First-principles data

Compound	Symmetry	Functional	Result
La2CoNi	Amm2	r2SCAN	La 5d electron count per atom (filled states) 2.4; occupied La 5d band center relative to the Fermi level -1.84 eV; La 4f electron count per atom (filled states) 0.2; occupied La 4f band center relative to the Fermi level -1.49 eV; Co 3d electron count per atom (filled states) 7.8; occupied Co 3d band center relative to the Fermi level -2.15 eV
Sr4Zn3Ga	Pmm2	r2SCAN	G-modulus 13 GPa; tensile modulus 35 GPa